Simulation summary

* Sr3MgGeN4 [Pnna, #52], evaluated at temperature T = 600 K: DFT (r2SCAN) frequency below which heat is carried (50%) 53 cm-1, frequency below which heat is carried (90%) 224 cm-1
* CaB6O10 [P21/c, #14], evaluated at temperature T = 300 K: DFT (r2SCAN) frequency below which heat is carried (50%) 62 cm-1, frequency below which heat is carried (90%) 536 cm-1
* pyrite-type PdN2 [Pa-3], at 300 K: DFT (r2SCAN) frequency below which heat is carried (50%) 90 cm-1, frequency below which heat is carried (90%) 132 cm-1
* Na3AuO2 [P42/mnm, #136], evaluated at temperature T = 300 K: DFT (r2SCAN) frequency below which heat is carried (50%) 39 cm-1, frequency below which heat is carried (90%) 203 cm-1
* BaMgMnTe3 [Cmcm, #63], evaluated at temperature T = 300 K: r²SCAN+rVV10 frequency below which heat is carried (50%) 38 cm-1, frequency below which heat is carried (90%) 85 cm-1
* PtSe4 [P21/c, #14], evaluated at temperature T = 300 K: r²SCAN+rVV10 frequency below which heat is carried (50%) 35 cm-1, frequency below which heat is carried (90%) 102 cm-1
* NaCuC2 [P4/mmm, #123], evaluated at temperature T = 300 K: DFT (r2SCAN) frequency below which heat is carried (90%) 268 cm-1
* CoSb2-type RhP2, evaluated at temperature T = 600 K: DFT (r2SCAN) frequency below which heat is carried (50%) 98 cm-1, frequency below which heat is carried (90%) 191 cm-1
* Cu2CdSiTe2Se2 [Fmm2, #42], evaluated at temperature T = 600 K: r²SCAN+rVV10 frequency below which heat is carried (50%) 26 cm-1, frequency below which heat is carried (90%) 68 cm-1
* MgTi2O5 [Cmcm, #63], evaluated at temperature T = 600 K: DFT (r2SCAN) frequency below which heat is carried (50%) 102 cm-1, frequency below which heat is carried (90%) 651 cm-1
* NaLi2LaP2 [P-3m1, #164], evaluated at temperature T = 300 K: DFT (r2SCAN) frequency below which heat is carried (50%) 57 cm-1, frequency below which heat is carried (90%) 195 cm-1
* CuCrGeS4 [Imma, #74], evaluated at temperature T = 600 K: DFT (r2SCAN) frequency below which heat is carried (50%) 50 cm-1, frequency below which heat is carried (90%) 122 cm-1
* MnGeSe4 [P2/m, #10], evaluated at temperature T = 300 K: r²SCAN+rVV10 frequency below which heat is carried (50%) 58 cm-1, frequency below which heat is carried (90%) 114 cm-1
* InRh5S8 [F-43m, #216], evaluated at temperature T = 600 K: DFT (r2SCAN) frequency below which heat is carried (50%) 58 cm-1, frequency below which heat is carried (90%) 161 cm-1
* BiGaO3 [R3c, #161], evaluated at temperature T = 300 K: DFT (r2SCAN) frequency below which heat is carried (50%) 45 cm-1, frequency below which heat is carried (90%) 182 cm-1
* SrBe2N2 [I4/mcm, #140], evaluated at temperature T = 300 K: DFT (r2SCAN) frequency below which heat is carried (50%) 244 cm-1, frequency below which heat is carried (90%) 561 cm-1